{"compound": "AgHg2InS4", "space_group": "No. 8", "system": "Au_In center", "method": "r2SCAN+rVV10, against HSE06's band edges", "defect emission peak energy [eV]": 0.23, "classical capture barrier [eV]": 0.05}